At the r²SCAN level, CoZn3 [R3] shows a formation energy of -0.02 eV/atom.
According to r²SCAN, RhGeTe [P21/c] has a field gradient Vzz (Rh) of 3.81 ×10²¹ V/m², a field gradient's asymmetry (Rh) of 0.11, a field gradient Vzz (Ge) of -18.9 ×10²¹ V/m², a field gradient's asymmetry (Ge) of 0.10, a quadrupole coupling size (Ge) of 89.8 MHz and a highest NQR line (Ge) of 15.0 MHz.
According to r²SCAN, Y<sub>8</sub>FeIn<sub>3</sub> [P6<sub>3</sub>mc] has a mean Bader basin volume (Y) of 20.2 Å³, a mean Bader basin volume (Fe) of 37.9 Å³ and a mean Bader basin volume (In) of 44.5 Å³.
At the r²SCAN level, Zr2RuAl3 [P63/mmc] shows a log moment slope with log volume of 1.48 and a hydrostatic bulk modulus of 145 GPa.
At the r²SCAN level, LiZn<sub>2</sub>ScSe<sub>4</sub> [I-42m] shows a static dielectric constant of 8.9.
According to r²SCAN with spin–orbit coupling, cuprite Cu<sub>2</sub>O (remark: The undoped crystal's own electrons and holes change the coefficient by 10 μV/K or more up to 10¹⁸ per cm³ at 600 K and up to 10¹⁹ at 900 K, and the second set's often at heavier doping and lower temperature too. Those values, of which some even have their sign reversed, hang on the gap, and on giving electrons and holes the same relaxation time. r2SCAN usually makes a gap too narrow. HSE06 gives these bands a gap of 1.92 eV) has a undoped Seebeck coefficient with scattering by density of states (600 K) of -429 μV/K and a undoped Seebeck coefficient with scattering by density of states (900 K) of -392 μV/K.
According to r²SCAN+rVV10, Mg2PbBi2 [P-3m1] has an electron effective mass of 0.10 m_e.
According to r²SCAN with spin–orbit coupling, MnIr<sub>6</sub>Al<sub>5</sub> [Cmmm] has a magnetic anisotropy constant of 0.39 MJ/m³, a magnetic anisotropy energy of 0.40 meV per magnetic atom, a magnetic anisotropy field of 3.0 T, a magnetic hardness parameter of 2.14, a bound on the energy product of 21 kJ/m³ and a spin magnetisation of 0.33 T.
At the r²SCAN+rVV10 shifted to the HSE06 gap level, C12H32Cl2CuN4O8 [P-1] shows a refractive index at long wavelengths of 1.58, an electronic permittivity of 2.50, a refractive index at 589 nm of 1.60, a birefringence at long wavelengths of 0.044, a birefringence at 589 nm of 0.054 and a Abbe number of 54.
According to optB88-vdW, BiNbO<sub>4</sub> [I4<sub>1</sub>/a] has a calculated band gap of 2.83 eV. In experiments on BiNbO4 (phase not stated), the band gap is 3.5 eV.
At the r²SCAN+U level, ordered TlW<sub>1.5</sub>Mo<sub>0.5</sub>O<sub>6</sub> [C2/m] shows an electron mass (along a) of 0.69 m_e, an electron mass (along b) of 0.91 m_e and an electron mass (normal to the ab plane) of 2.0 m_e.
At the r²SCAN+rVV10 level, AgCd<sub>2</sub>GaSe<sub>2</sub>S<sub>2</sub> [Cm] shows a vibrational free energy (50 K) of 27 meV/atom, a vibrational free energy (100 K) of 20 meV/atom, a vibrational free energy (200 K) of -5 meV/atom, a vibrational free energy (298 K) of -41 meV/atom, a vibrational free energy (600 K) of -195 meV/atom and a vibrational free energy (1000 K) of -459 meV/atom.
According to r²SCAN, Sc2GaAl2N5 [R3m] (remark: doubtful) has a mean lattice thermal conductivity at 300 K of 9.239 W/(m K), a lattice thermal conductivity along the c axis at 300 K of 6.006 W/(m K) and a mean lattice thermal conductivity at 300 K with a single isotope of each element of 9.262 W/(m K).
At the r²SCAN level, BaVAg6 [Pm] shows a density of 8.22 g/cm³, an energy above competing phases of 62 meV/atom, a cohesive energy of 3.05 eV/atom and a states at Fermi level of 0.47 per eV per atom.
According to r²SCAN, Nb5Ru10ZnB4 [P4/m] has a states at the Fermi level of 0.34 per eV per atom.
According to r²SCAN shifted to the HSE06 gap, Tl2UZrO6 [Fm-3m] has a direct absorption at 589 nm of 0.081 per μm and an efficiency of an ideal solar cell 0.5 μm thick by direct absorption of 15.7 %.
According to r²SCAN+rVV10, Ba<sub>2</sub>O [P4/nmm] has a cohesive energy of 4.27 eV/atom and a density of 3.94 g/cm³.
At the r²SCAN+U level, CeMoO<sub>4</sub>Br [Pc] shows an elastic constant (C11) of 137 GPa, an elastic constant (C12) of 30.4 GPa, an elastic constant (C13) of 48.9 GPa, an elastic constant (C22) of 105 GPa, an elastic constant (C23) of 62.9 GPa and an elastic constant (C33) of 124 GPa.
At the r²SCAN level, ZnBe<sub>3</sub>Te<sub>4</sub> [P-43m] (remark: signs depend on the cell's orientation) shows an electrons' part of the Pockels coefficient (r41) of -1.25 pm/V.
According to r²SCAN, InZr<sub>4</sub>Te<sub>8</sub> [R-3m] has a formation energy of -0.97 eV/atom.
At the HSE level, Ba<sub>2</sub>NiO<sub>4</sub> [I4/mmm] shows a calculated gap of one spin of 2.85 eV.
At the CHGNet 0.3.0+D3(BJ) (machine-learned potential) level, LuI<sub>3</sub> [P6<sub>3</sub>/m] shows a volume of 45.5 Å³/atom.
According to SCAN+rVV10, Ba<sub>2</sub>Sc<sub>2</sub>CuAgSe<sub>6</sub> [Pm] (remark: doubtful: it includes the strain energy of another functional's geometry) has a formation energy of -1.66 eV/atom.
At the r²SCAN level, MgIn<sub>2</sub>GeN<sub>4</sub> [I-42m] shows a static dielectric constant of 10.7.